{"formula": "a-Ge–Sb–S (35 at.% Ge, 32 at.% Sb and 33 at.% S)", "xc": "r2SCAN+rVV10", "remark": "a learned potential made the glass", "lattice vibrational entropy at 300 K [k_B per atom]": 4.49, "ZPVE [meV atom⁻¹]": 30.8}